DFT results

HSE06 predicts that NaCuO (Cmcm) has a theoretical minimum direct band gap of 2.61 eV and a mass per unit volume of 3.34 g/cm3. HSE06 gives defect chalcopyrite CdIn2Te4 (I-4, no. 82) a theoretical minimum direct band gap of 1.67 eV. As measured, it has a smallest direct gap of 1.25 eV (293 K, unpolarized, optical absorption). r2SCAN gives cubic CrKO2 (Fd-3m, no. 227) a theoretical minimum direct band gap of 2.55 eV. HSE06 gives tetragonal BaO7U2 (I41/amd, no. 141) a theoretical minimum direct band gap of 4.04 eV.